Computed values

formula, space group, theory, result
SrPtZn3Ge, "P-6m2, no. 187", r²SCAN, unit cell volume 113.9 Å³; number of atoms in the cell 6
RhCu3Ga3, P63/m, r²SCAN, volume of the unit cell (Z = 2) 183.5 Å³
BaZnO2, "Cmcm, no. 63", r2SCAN+rVV10, cell volume (Z = 4) 244.5 Å³
defect chalcopyrite HgGa2Se4, -, PET-MAD-S 1.6 (machine-learned potential), unit cell volume (Z = 2) 366.2 Å³
CsBrF2, R-3m, HSE06, "unit cell volume (hexagonal axes, Z = 3) 385.9 Å³; volume per atom 32.16 Å³"
NaGeP, "P6_3mc, no. 186", PBEsol, unit-cell volume (Z = 2) 128.4 Å³
MgNbOsAl, F-43m, HSE06, unit cell volume 245.3 Å³; number of formula units Z 4
GdAg2, "I4/mmm, no. 139", r2SCAN+rVV10, cell volume (Z = 2) 128.0 Å³
Sc2Ga2AlN5, C2/m, MACE-MPA-0+D3(BJ) (machine-learned potential), cell volume V (20 atoms) 200.8 Å³; volume per atom 10.04 Å³
Tl2Sm2NpS6, "C2/m, no. 12", r2SCAN+rVV10, unit cell volume 632.3 Å³; number of formula units Z 2
In7SnO12, "R-3, no. 148", r²SCAN, "volume of the unit cell (hexagonal axes, 120 atoms) 1548 Å³"
Ti5Zn2Ga, "I4/mmm, no. 139", r²SCAN, unit-cell volume (Z = 2) 253.8 Å³
SrSiF6, "Fm-3m, no. 225", N12, unit cell volume (Z = 4) 541.6 Å³; volume per atom 16.93 Å³
C8H20Br2CoN4O4, "P2_1/c, no. 14", r2SCAN+rVV10, unit-cell volume (78 atoms) 788.6 Å³
SrLa2ZrO6, "R3, no. 146", PBEsol, unit cell volume (hexagonal axes) 470.8 Å³; number of formula units Z 3
La2MnTiO6, Fm-3m, PET-OMat-S (machine-learned potential), cell volume V (40 atoms) 505.9 Å³
Cu2SnS2Se, "Cmc2_1, no. 36", PBEsol, conventional cell volume (24 atoms) 493.7 Å³; volume per atom 20.57 Å³
InSbS3, "Cmc2_1, no. 36", r2SCAN+D3(BJ)-ATM, unit cell volume 477.8 Å³; number of atoms in the cell 20; volume per atom 23.89 Å³
Pt2Ni3, I4/mmm, SevenNet-0 (machine-learned potential), volume of the unit cell (10 atoms) 129.5 Å³
SbICl2, "Immm, no. 71", optB88-vdW, cell volume V (Z = 2) 269.0 Å³; volume per atom 33.63 Å³
Eu3In2P4, "Pnnm, no. 58", r2SCAN+rVV10, volume of the conventional unit cell 446.0 Å³; number of formula units Z 2
AlCu, "P4/mmm, no. 123", PBEsol, volume of the unit cell 26.15 Å³; number of atoms in the cell 2; volume per atom 13.08 Å³
Cs2RbK3At6, "Cm, no. 8", N12, conventional cell volume 1309 Å³; number of atoms in the cell 24
ScSe2, "C2/m, no. 12", PET-OMat-S (machine-learned potential), cell volume V (Z = 4) 258.9 Å³